{"formula": "monoclinic TiZr3Se2Te6", "sg": "P2/m", "xc": "PET-OMAD-S (machine-learned potential)", "remark": "doubtful: it includes the strain energy of another functional's geometry", "ΔHf [eV/atom]": -0.94}
{"formula": "cubic MoAl6Cd4O16", "sg": "I-43m", "case": "electron carriers", "xc": "HSE06+SOC", "peak relaxation-time-normalized power factor at 300 K [×10¹⁰ W/(m K² s)]": 3.0, "peak relaxation-time-normalized power factor at 600 K [×10¹⁰ W/(m K² s)]": 8.3, "peak relaxation-time-normalized power factor at 900 K [×10¹⁰ W/(m K² s)]": 15}